DFT-r2SCAN gives Y3Ir3Al [Cmcm] an interband contribution to ε_2 at 3 eV of 13 and an interband contribution to ε_2 at 5 eV of 7.7. DFT-r2SCAN predicts that Ti5MoFe4 [P4/mmm] has an interband contribution to ε_2 at 0.5 eV of 30, an interband contribution to ε_2 at 0.75 eV of 29, an interband contribution to ε_2 at 1 eV of 33, an interband contribution to ε_2 at 1.25 eV of 29, an interband contribution to ε_2 at 1.5 eV of 29 and an interband contribution to ε_2 at 2 eV of 36. DFT-r2SCAN predicts that tetragonal TiBe12 has an interband contribution to ε_2 at 0.5 eV of 39, an interband contribution to ε_2 at 0.75 eV of 23, an interband contribution to ε_2 at 1 eV of 20, an interband contribution to ε_2 at 1.25 eV of 19, an interband contribution to ε_2 at 1.5 eV of 23 and an interband contribution to ε_2 at 2 eV of 17. DFT-r2SCAN predicts that ordered CaGa3.5Al0.5 [P-4m2] has an interband contribution to ε_2 at 0.5 eV of 37, an interband contribution to ε_2 at 0.75 eV of 17, an interband contribution to ε_2 at 1 eV of 16, an interband contribution to ε_2 at 1.25 eV of 17, an interband contribution to ε_2 at 1.5 eV of 22 and an interband contribution to ε_2 at 2 eV of 34.